| Compound | Symmetry | Method | Remark | Result |
|---|---|---|---|---|
| SrMgO2 | Pnma | MACE-MPA-0 (machine-learned potential) | - | unit cell volume (16 atoms) 228.7 Å³ |
| Cs2PtHgBr6 | No. 139 | PET-OMat-S (machine-learned potential) | - | unit cell volume (Z = 2) 745.2 Å³; volume per atom 37.26 Å³ |
| Ca2Ge(PO4)2·2H2O | No. 2 | r2SCAN | - | unit cell volume 201.4 Å³; number of atoms in the cell 19 |
| YGaAlN3 | P3m1 | PBEsol | - | unit cell volume (6 atoms) 63.97 Å³; volume per atom 10.66 Å³ |
| Mg5CuNi2O8 | No. 123 | r2SCAN | doubtful | unit cell volume 147.6 Å³; number of atoms in the cell 16 |
| AcNbO4 | No. 88 | r2SCAN | - | unit cell volume 367.2 Å³; number of formula units Z 4 |
| TaNb3N4 | C2 | PBE | - | unit cell volume (16 atoms) 175.2 Å³; volume per atom 10.95 Å³ |
| V2B2N2(BF4)F3 | No. 149 | r2SCAN+U+rVV10 | - | unit cell volume (28 atoms) 358.7 Å³ |
| YSc4AlN6 | No. 6 | PET-MAD-S 1.6 (machine-learned potential) | - | unit cell volume 137.8 Å³; number of formula units Z 1 |
| BiCoGaO6 | No. 1 | r2SCAN+U+rVV10 | - | unit cell volume (Z = 4) 472.7 Å³ |
| CaScPt2Al | No. 119 | r2SCAN | - | unit cell volume 204.1 Å³; number of atoms in the cell 10 |
| ZnSe | R3m | r2SCAN | - | unit cell volume (hexagonal axes, 36 atoms) 818.6 Å³; volume per atom 22.74 Å³ |